Q: What does r2SCAN meta-GGA give for Sr5(BO3)3Br (space group C2221)?
A: The refractive index n_a (E ∥ a) is 1.743, the n_b is 1.726 and the refractive index for light polarized along the c axis is 1.729.

Task: estimate the r²SCAN and r²SCAN+rVV10 result for NO3Br (space group P212121, no. 19).
Answer: refractive index n_a (E ∥ a) 1.564, n_b 1.533 and refractive index for light polarized along the c axis 2.403